DFT results

formula & symmetry & functional & remark & result \\
\hline
C14 ZrCr2 & P63/mmc & PBE & - & net moment 0.00 μB/formula unit \\
perovskite potassium nickel trifluoride & - & vdW-DF2 & in its own antiferromagnetic order & net magnetic moment 0.00 μB/formula unit \\
ZrGa2 & Fd-3m, #227 & r2SCAN & - & total spin moment 0.00 μB per formula unit \\
CsAu (cesium auride) & I41md, #109 & r2SCAN & - & total magnetic moment per formula unit 0.00 μB \\
LaRuCrSi2 & I-4m2, #119 & PBEsol & another spin order may be lower & total magnetic moment per formula unit 2.03 μB \\
NbTa2Fe3 & P4/mmm, #123 & PBEsol & - & total magnetic moment 2.64 μB per formula unit \\
TiVO4 & Imm2, #44 & HSE03 & - & total spin moment 1.00 μB/formula unit \\
GdBi3O6 & Pnna, #52 & r²SCAN+rVV10 & the magnetic order is undecided & net magnetisation per formula unit 0.00 μ_B \\
Y5In2O & Pnma & r2SCAN & the magnetic order is undecided & total magnetic moment 1.01 μB/formula unit \\
VSSe & P3m1 & r²SCAN+rVV10 & - & magnetic moment per formula unit 0.97 μB \\
Pd23HgSb12Te12 & R3, #146 & r2SCAN & - & magnetic moment 0.00 μB per formula unit \\
Ba2CuAsF2 & R3m, #160 & r2SCAN & - & total magnetic moment 0.00 μB per formula unit \\
Sb2S3 (antimony sulfide) & Cm, #8 & r2SCAN & - & M_tot 0.00 μB per formula unit \\
Ta3V2Si3 & P63/mcm, #193 & PBE & - & total magnetic moment 0.00 μB/formula unit \\
Pr3GeCl3 & I4132, #214 & r²SCAN+rVV10 & 4f moments left out & M_tot 0.00 μB per formula unit \\
DyCoSi3 & I4mm, #107 & r2SCAN & 4f moments left out & total magnetic moment per formula unit 0.00 μB \\